MACE-MPA-0 (machine-learned potential) gives Ti2WMoCo8 in P3m1 a conventional cell volume (12 atoms) of 147.8 Å³.
GGA-PBEsol gives LiNi2IO6 in R3 a conventional cell volume (hexagonal axes, Z = 3) of 308.5 Å³.
MACE-MPA-0 (machine-learned potential) predicts that Ag4Cu in Fmmm has a conventional cell volume (Z = 4) of 336.8 Å³.
r²SCAN gives β-LaYbS3 (remark: doubtful: two programs disagree under PBEsol) a conventional cell volume of 474.0 Å³ and a number of formula units Z of 4.
GGA-PBE gives GeSiCSn in P3m1 a conventional cell volume of 152.3 Å³, a number of atoms in the cell of 8 and a volume per atom of 19.04 Å³.
r2SCAN+U predicts that YCo2CmO6 in Pmc2_1 has a conventional cell volume (20 atoms) of 212.6 Å³ and a volume per atom of 10.63 Å³.
r²SCAN predicts that NiVO4 in Cmcm has a conventional cell volume of 263.3 Å³ and a number of atoms in the cell of 24.
DFT-LDA gives LaTlO3 in P63/mmc a conventional cell volume (Z = 2) of 161.3 Å³.
HSE predicts that Hg2Zn5S5Se2 in R3m has a conventional cell volume (hexagonal axes) of 944.9 Å³, a number of atoms in the cell of 42 and a volume per atom of 22.50 Å³.
GGA-PBEsol gives spinel zinc gallium oxide a conventional cell volume (56 atoms) of 582.6 Å³.
r²SCAN gives beta-lithium beryllium silicate a conventional cell volume (Z = 2) of 140.6 Å³ and a volume per atom of 8.790 Å³.
PET-OMAD-S (machine-learned potential) gives ScTaZnAs in Pmmn a conventional cell volume of 145.3 Å³, a number of formula units Z of 2 and a volume per atom of 18.16 Å³.
revPBE+D3(BJ) predicts that NaIn2 in Fd-3m has a conventional cell volume (Z = 8) of 646.0 Å³ and a volume per atom of 26.92 Å³.
mBEEF predicts that BaRuSb in P4/nmm has a conventional cell volume (Z = 2) of 173.1 Å³ and a volume per atom of 28.85 Å³.
MACE-MPA-0 (machine-learned potential) predicts that Ni3AuSn2 in P3m1 has a conventional cell volume of 203.6 Å³ and a number of atoms in the cell of 12.
r²SCAN gives Ba2CaSnS4 in P2/m a conventional cell volume of 227.5 Å³ and a number of atoms in the cell of 8.